Formula	Symmetry	Functional	Result
Ag3 Al5 Cu4	Cmm2	PET-OMat-S (machine-learned potential)	volume of the conventional unit cell 371.2 Å³; number of formula units Z 2
pyrite-type RhTe<sub>2</sub>	-	r²SCAN	unit cell volume 274.7 Å³; number of formula units Z 4; volume per atom 22.89 Å³
YCu5As	P4/mmm	r²SCAN	cell volume 111.9 Å³; number of formula units Z 1
C1 Ge2 Si3	I-4m2	r²SCAN+rVV10+SOC	unit cell volume 203.7 Å³; number of formula units Z 2
full-Heusler TaFe<sub>2</sub>Al	Fm-3m	GGA-PBEsol	volume of the unit cell 199.7 Å³; number of atoms in the cell 16
ordered Hf<sub>0.25</sub>Ti<sub>0.75</sub>Mn<sub>2</sub>	P3m1	r²SCAN	unit-cell volume 175.7 Å³; number of atoms in the cell 12
PaTe3	P21/m	r²SCAN+rVV10	unit-cell volume (8 atoms) 259.8 Å³; volume per atom 32.48 Å³
Hf1 Nb5 Pd2	Immm	GGA-PBEsol	conventional cell volume 273.3 Å³; number of atoms in the cell 16; volume per atom 17.08 Å³